* MoO<sub>6</sub>Te (No. 148): r2SCAN unit cell volume (hexagonal axes, 24 atoms) 289.7 Å³
* MgSc<sub>2</sub>Se<sub>2</sub>Te<sub>2</sub> (No. 1): LDA unit cell volume 214.4 Å³, number of atoms in the cell 7
* α-PbO2-type GeO<sub>2</sub>: r2SCAN unit cell volume (Z = 4) 110.2 Å³, volume per atom 9.180 Å³
* tetragonal CHN: MACE-MPA-0+D3(BJ) (machine-learned potential) (remark: doubtful: it relaxed to a cell whose proportions differ from the given one's by over 8%) unit cell volume 67.83 Å³, number of atoms in the cell 6, volume per atom 11.30 Å³
* BCCeCsO<sub>6</sub> (No. 2): r2SCAN+rVV10 unit cell volume (20 atoms) 287.8 Å³
* MgZnO2 (I41/amd): rigid-ion Morse (force field) unit cell volume 148.6 Å³, number of formula units Z 4, volume per atom 9.288 Å³
* Hg<sub>3</sub>I<sub>2</sub>Te<sub>2</sub> (No. 51): r2SCAN+rVV10 unit cell volume 479.9 Å³, number of atoms in the cell 14, volume per atom 34.28 Å³
* Cu2HfZrSe4 (Fmm2): r2SCAN unit cell volume 768.6 Å³, number of atoms in the cell 32
* copper chloride Cu<sub>2</sub>Cl<sub>3</sub> (No. 44): r2SCAN unit cell volume 221.9 Å³, number of atoms in the cell 10
* AcBiLi<sub>2</sub>RbSb (No. 12): r2SCAN unit cell volume (24 atoms) 792.5 Å³
* natisite-type Li<sub>2</sub>O<sub>5</sub>SiTi: PET-OMat-S (machine-learned potential) unit cell volume (18 atoms) 187.8 Å³, volume per atom 10.44 Å³
* intermetallic Ba<sub>2</sub>Ca<sub>3</sub>Ag<sub>2</sub> (No. 12): PET-MAD-S 1.6 (machine-learned potential) (remark: doubtful: it relaxed to a cell whose proportions differ from the given one's by over 8%) unit cell volume (14 atoms) 529.4 Å³
* potassium rhodium telluride KRhTe<sub>2</sub> (No. 166): LDA unit cell volume (hexagonal axes) 320.4 Å³, number of atoms in the cell 12
* Pd2PTe3 (P-3m1): PBEsol unit cell volume (12 atoms) 264.9 Å³
* C<sub>22</sub>F<sub>14</sub> (No. 12): optPBE-vdW unit cell volume (72 atoms) 887.3 Å³, volume per atom 12.32 Å³
* Cs<sub>3</sub>NiO<sub>6</sub> (No. 2): r2SCAN+U unit cell volume (Z = 2) 469.6 Å³, volume per atom 23.48 Å³
* Ni2O(SO4) (C2/m): r2SCAN+U unit cell volume (32 atoms) 387.8 Å³, volume per atom 12.12 Å³
* PtS2 (P-3m1): GFN1-xTB (tight binding) unit cell volume 48.49 Å³, number of formula units Z 1
* Be31InPTe31 (Cm): r2SCAN unit cell volume 2921 Å³, number of atoms in the cell 128, volume per atom 22.82 Å³
* tetragonal O<sub>3</sub>PbTi: r2SCAN unit cell volume (Z = 1) 66.20 Å³, volume per atom 13.24 Å³
* Cl<sub>2</sub>OS (No. 14): r2SCAN+rVV10 unit cell volume 366.2 Å³, number of formula units Z 4
* Tm4Zn5Ge6 (Cmc21): r2SCAN unit cell volume 1153 Å³, number of atoms in the cell 60
* intermetallic PtPd<sub>5</sub> (No. 65): mBEEF unit cell volume 175.9 Å³, number of formula units Z 2
* S<sub>3</sub>SeSn<sub>2</sub> (No. 1): PET-MAD-S 1.6 (machine-learned potential) unit cell volume 174.2 Å³, number of formula units Z 1